Computed values

crystal  symmetry  method  remark  formation energy [eV/atom]  expt.
Zn3PdCu4  Im-3m  PET-OMat-S (machine-learned potential)  -  -0.14  -
AuSn5Se4  I4/mmm  r²SCAN+rVV10  -  -0.35  -
CeHf7O16  P1  DFT-r2SCAN  -  -3.76  -
Y4Ga2O  I4/mmm  DFT-r2SCAN  -  -1.32  -
ZnGa2GeN4  I-42m  DFT-r2SCAN  -  -0.49  -
AgIn  C2/m  DFT-r2SCAN  -  -0.01  -
TiVCo2P2  P-4m2  PET-OMat-S (machine-learned potential)  -  -0.80  -
BaAl2TiO6  I-42m  LAK  doubtful: it includes the strain energy of another functional's geometry  -2.97  -
AlB4N5  I-4  PET-OMAD-S (machine-learned potential)  -  -1.23  -
Ca2NiN2  I4/mmm  DFT-r2SCAN  -  -0.85  -
KSbF6  R-3  optB88-vdW  -  -2.70  -
TaCoSi  Pnma  DFT-r2SCAN  -  -0.68  -
Mg2Sc4Zr3N9  Immm  DFT-r2SCAN  -  -1.92  -
Cr3Ni  Pm-3n  AM05  -  0.05  -
4H-SiC  P6_3mc  DFT-r2SCAN  -  -0.30  formation enthalpy -66.6 kJ/mol (4H)
KW2O4F5  I-42m  HSE06+D3  -  -2.48  -
Co4AlSe8  F-43m  DFT-r2SCAN  -  -0.42  -
IrPd3As8  R-3  DFT-PBEsol  -  -0.38  -
CdCN2  I-4m2  rev-vdW-DF2  -  0.07  -
SrInAs  Pnma  DFT-r2SCAN  -  -0.95  -
C3Se8  P-1  GAM  doubtful: it includes the strain energy of another functional's geometry  0.35  -
CaRu2SiC  Cmcm  DFT-r2SCAN  -  -0.46  -
RuCo2NiRh2Al6  Pmm2  DFT-HSE06  -  -0.88  -
CdPbP2  P-4m2  BLYP  -  0.00  -